First-principles data

PBEsol predicts that Y2InGe (space group Amm2) has a lowest optical phonon at the zone centre (negative if imaginary) of 77.52 cm⁻¹, an electron-phonon coupling constant λ of 0.318 and an electrons' mean free path at 300 K of 5.422 nm. r2SCAN+DMFT at 600 K gives AlNb₂O₆ (space group P4₂/mnm, tetragonal) (double counting: following, bands: r2scan, kelvin: 600) a magnetic ions' share of the states at the poorer edge of the gap by DMFT, taken as 0 if there is no gap or a wide band sets it of 0.00 %. r2SCAN gives Ag2CdSiSeS3 (space group Cm) a mean on site force constant (Ag) of 47 N/m, a mean on site force constant (Cd) of 81 N/m, a mean on site force constant (Si) of 264 N/m, a mean on site force constant (Se) of 132 N/m and a mean on site force constant (S) of 148 N/m. r2SCAN gives CmSb₅O₁₂ (space group R3̄m, rhombohedral) a mean Bader charge (Cm) of 2.25 e, a mean Bader charge (Sb) of 2.68 e and a mean Bader charge (O) of -1.30 e.